Simulation summary

B20 PtAl
functional: GGA-PBE
unit cell volume: 118.7 Å³
number of formula units Z: 4

Pt4In5Ga3 (P-43m)
functional: GGA-PBEsol
unit cell volume: 240.5 Å³
number of formula units Z: 1

Sr<sub>8</sub>RuIr<sub>3</sub> (Pm-3m, No. 221)
functional: HSE06 hybrid DFT
unit cell volume: 380.0 Å³
number of atoms in the cell: 12
volume per atom: 31.67 Å³

HfGe<sub>2</sub>Si<sub>3</sub>N<sub>8</sub> (R-3m, No. 166)
functional: PET-OMat-S+D3(BJ) (machine-learned potential)
unit cell volume (hexagonal axes): 408.0 Å³
number of formula units Z: 3

AlB<sub>3</sub>N<sub>4</sub> (P-43m, No. 215)
functional: r2SCAN meta-GGA
unit cell volume (Z = 1): 55.86 Å³
volume per atom: 6.983 Å³

full-Heusler Co<sub>2</sub>MnSi
functional: r2SCAN meta-GGA
unit cell volume: 173.9 Å³
number of atoms in the cell: 16

In<sub>6</sub>PAs<sub>5</sub> (P3m1, No. 156)
functional: GGA-PBEsol
unit cell volume: 333.5 Å³
number of formula units Z: 1

Hf3In (Pm-3n)
functional: r2SCAN meta-GGA
unit cell volume: 173.2 Å³
number of atoms in the cell: 8

Dy2Ta3Ge4 (Pnma)
functional: r2SCAN meta-GGA
unit cell volume (Z = 4): 668.2 Å³

In5P4As (R3m)
functional: GGA-PBE
unit cell volume (hexagonal axes): 811.6 Å³
number of formula units Z: 3

ZrSi2O6 (C222)
functional: rigid-ion Morse (force field)
unit cell volume: 319.3 Å³
number of atoms in the cell: 18
volume per atom: 17.74 Å³

Gd<sub>7</sub>AlV<sub>8</sub>O<sub>32</sub> (Fmm2, No. 42)
functional: HSE06 hybrid DFT
unit cell volume: 2556 Å³
number of formula units Z: 4